{"formula": "a-Ge24As7Te29Se40", "xc": "r2SCAN+rVV10", "remark": "a learned potential made the glass", "density [g/cm³]": 4.72}
{"formula": "TaWAu8", "sg": "Cmmm", "xc": "r2SCAN meta-GGA", "density [g/cm³]": 18.70, "mean distance to the nearest neighbour [Å]": 2.859, "lattice constant a [Å]": 4.073, "lattice constant b [Å]": 20.76, "lattice constant c [Å]": 4.076, "mean distance from the W site to its 12 nearest neighbours [Å]": 2.856}